Simulation summary

## MnCo2Se6 (C2/m)
HISS results
remark: doubtful: the cells may be in different spin or electronic states, so their differences needn't come from the stated change; other calculations of this phase find no net moment
net moment: 1.90 μB/formula unit

## ZrB4 (P4/mbm)
r2SCAN results
net moment: 0.00 μB/formula unit

## Ni16Ti7GeO32 (P-43m)
HSE06 results
remark: the magnetic order is undecided
net moment: 0.00 μB/formula unit

## MgSeS (R3m)
HSE06+D3 results
net moment: 0.00 μB/formula unit